DFT results

Calculations on the (001) surface of CaSc2O4 [Pnma] with r2SCAN meta-GGA yield a surface semilocal ionisation energy of 6.11 eV and a surface semilocal electron affinity of 2.08 eV.
With r²SCAN+rVV10, we obtain for the (110) surface of Cd4TeSe2S [I-42m] (against: CdTe) a surface semilocal ionisation energy of 5.88 eV and a surface semilocal electron affinity of 4.80 eV.